Computed values

At the PET-MAD-S 1.6 (machine-learned potential) level, Ta5VC6 (space group P-3m1) shows a unit cell volume of 128.9 Å³ and a number of formula units Z of 1.
At the vdW-DF2 level, Sr₂Sn₂AsP (space group Pm, #6) shows a unit cell volume of 192.5 Å³ and a number of formula units Z of 1.
At the vdW-DF-cx level, cubic ruthenium diselenide shows a unit cell volume of 217.5 Å³ and a number of atoms in the cell of 12.
According to LDA, Au₄AgIn (space group C2/m, #12) has a unit cell volume of 206.9 Å³ and a number of atoms in the cell of 12.